DFT results

* a-ZrO2–HfO2–Ta2O5 (55.4 mol% ZrO2, 31.6 mol% HfO2, 13 mol% Ta2O5): r2SCAN+rVV10 (remark: a learned potential made the glass; this method failed its lab check; its conductivities tend to be low) Allen-Feldman thermal conductivity at 100 K 0.406 W/(m·K), Allen-Feldman thermal conductivity at 150 K 0.578 W/(m·K), Allen-Feldman thermal conductivity at 200 K 0.707 W/(m·K), Allen-Feldman thermal conductivity at 250 K 0.801 W/(m·K), Allen-Feldman thermal conductivity at 400 K 0.954 W/(m·K), Allen-Feldman thermal conductivity at 500 K 1.00 W/(m·K)